formula, space group, method, result
Mo2NCl7, "P-1, triclinic", r²SCAN+U+rVV10, magnetic moment 2.0 μB/formula unit
IrBi2, "P21/c, monoclinic", r²SCAN+rVV10, magnetic moment 0.00 μB per formula unit
cerium monosilicide, "Cmcm, orthorhombic", DFT (PBE), total magnetic moment 0.00 μB per formula unit
Li4Ni3Zn3, "R-3m, rhombohedral", DFT (r2SCAN), total spin moment 0.00 μB per formula unit